Simulation summary

With WC, we obtain for tetragonal LiAlGeO<sub>4</sub> [I-4] a unit cell volume (Z = 2) of 172.7 Å³.
Calculations on tetragonal NdRh₄B₄ [P4₂/nmc, #137] with r²SCAN yield a unit cell volume (18 atoms) of 214.2 Å³.